DFT results

Task: estimate the SG4 result for tetragonal CdHgZn2S4 (space group P-42m).
Answer: volume per atom 22.0 Å³ per atom

Task: estimate the r2SCAN+rVV10 with HSE06 band edges result for a missing Ge atom (v_Ge) in triclinic ordered GeSe0.25S0.75 (space group P-1) (site 2i at 0.24 0.86 0.37, in the growth that favours it most).
Answer: energy of defect formation with the Fermi level at the gap centre 0.26 eV